Calculated properties

| crystal | symmetry | case | functional | remark | result |
|---|---|---|---|---|---|
| Ga₃Al₂P₃S₃ | Pmm2 | vacancy on the aluminum sublattice | r2SCAN with HSE06 band edges | - | unpaired-spin count for q = +3 0.00; unpaired-spin count for q = +1 0.00; unpaired-spin count for q = 0 1; unpaired-spin count for q = -1 0.00; unpaired-spin count for q = -2 1; unpaired-spin count for q = -3 0.00 |
| Sr6CaZr(BO3)6 | R-3 | Al on Zr's site | r2SCAN with HSE06 band edges | further charges may be stable | unpaired-spin count for q = 0 1; unpaired-spin count for q = -1 0.00 |
| monoclinic HfO₂ | - | silver interstitial defect | r2SCAN with HSE06 band edges | further charges may be stable | unpaired-spin count for q = +3 0.00; unpaired-spin count for q = +2 1; unpaired-spin count for q = +1 0.00; unpaired-spin count for q = -1 0.00 |
| Ag₂InAlTe₄ | I4̄ | vacancy on the indium sublattice | r2SCAN+rVV10 with HSE06 band edges | - | unpaired-spin count for q = 0 1; unpaired-spin count for q = -1 0.00; unpaired-spin count for q = -2 1; unpaired-spin count for q = -3 0.00 |
| CaLu₂O₄ | Pnma | lutetium-on-calcium antisite | r2SCAN with HSE06 band edges | - | unpaired-spin count for q = +1 0.00; unpaired-spin count for q = 0 1; unpaired-spin count for q = -1 0.00 |
| 2H-MoSe₂ | - | vacancy on the selenium sublattice | r2SCAN+rVV10 with HSE06 band edges | The perfect crystal gains by a distortion that a defect or a carrier set off in another calculation, so it is probably unstable at 0 K, and these numbers are for the undistorted form | unpaired-spin count for q = 0 0.00; unpaired-spin count for q = -1 1 |
| Na₂CuH₃ | Cmce | copper-on-sodium antisite, site 8f at 0 0.05 0.15 | r2SCAN with HSE06 band edges | - | unpaired-spin count for q = +1 1; unpaired-spin count for q = 0 0.00; unpaired-spin count for q = -2 0.00 |
| SrMgP₃O₂N₅ | P2₁/c | lithium at the strontium position | r2SCAN with HSE06 band edges | further charges may be stable | unpaired-spin count for q = 0 1; unpaired-spin count for q = -1 0.00 |